Simulation summary

- RbCl (100) (Fm-3m)/SiC2N4 (100) (Pn-3m): r2SCAN+rVV10 shortest interfacial contact distance 2.15 Å, interface dipole potential -2.73 eV